Simulation summary

| compound | symmetry | system | method | remark | result |
|---|---|---|---|---|---|
| VTl3O4 | Imm2, No. 44 | - | r2SCAN | - | vibrational free energy at 50 K 44 meV/atom; vibrational free energy at 100 K 37 meV/atom; vibrational free energy at 200 K 11 meV/atom; vibrational free energy at 298 K -23 meV/atom; vibrational free energy at 600 K -169 meV/atom; vibrational free energy at 1000 K -418 meV/atom |
| BeCsPO4 | Pnma, No. 62 | - | r2SCAN | - | 44 component of the elastic stiffness tensor in Voigt notation 65.9 GPa; 55 component of the elastic stiffness tensor in Voigt notation 53.6 GPa; 66 component of the elastic stiffness tensor in Voigt notation 30.9 GPa |
| PbCuF6 | P-1 | - | r2SCAN | - | shear modulus of elasticity 21 GPa; Young's modulus (Y) 50 GPa |
| ordered Hg0.5Zn0.5Te | R3m, No. 160 | - | r2SCAN+rVV10 | - | distance to the convex hull 22 meV/atom; crystal binding energy relative to isolated atoms 2.18 eV per atom; volumetric mass density 6.91 g/cm^3; formation energy E_f calculated with spin–orbit coupling (SOC) -0.332 eV per atom |
| Pt3Mg2O8 | C2/m, No. 12 | substitutional F on the O site (F_O), 4i site at (0.4, 0, 0.63), in equilibrium with the host's decomposition products | r2SCAN with HSE06 band edges | further charges may be stable | E_form (E_F at midgap) 2.21 eV |
| InTeO5H | P-1, No. 2 | - | r2SCAN | - | incompressibility 38 GPa |
| ordered In0.25Ga0.75P | P3m1, No. 156 | - | HSE06 | - | theoretical energy gap 1.71 eV |
| zinc-blende GaP | F-43m | - | r2SCAN | - | conduction-band Fröhlich electron–phonon coupling constant 0.184; stabilisation energy of the electron polaron 9.1 meV; electron-polaron mass m_pol 0.33 m₀; hole Fröhlich coupling constant 0.211; binding energy of the hole polaron 10 meV; m* (hole polaron) 0.45 m₀ |
| Pd5TlGe | P4/mmm | - | r2SCAN | - | volumetric mass density 11.67 g/cm^3; energy above the convex hull of competing phases -8 meV/atom; crystal binding energy relative to isolated atoms 4.15 eV per atom; electronic density of states at the Fermi level N(E_F) 0.34 per eV per atom |
| Ir2P3N | P21, No. 4 | - | PBEsol | - | hole conductivity effective mass (directional harmonic mean) 0.309 m₀ |
| NbMnLaBaO6 | P1, No. 1 | - | r2SCAN+U and HSE06 | signs depend on the cell's orientation | piezo constant e11 0.10 C/m2; piezo constant e12 -0.25 C/m2; piezo constant e13 0.21 C/m2; piezo constant e14 0.00 C/m2; piezo constant e15 -0.25 C/m2; piezo constant e16 -0.20 C/m2 |
| TiCo2Al2 | I4/mmm | at 6 GPa | r2SCAN | doubtful | wavenumber of the lowest-lying optical phonon at the Brillouin zone centre (negative if imaginary) 176.0 1/cm |